First-principles data

Task: estimate the r²SCAN+U result for trigonal BiCr(PO4)2 (P-3m1).
Answer: cell volume V 147.7 Å³, number of atoms in the cell 12 and volume per atom 12.31 Å³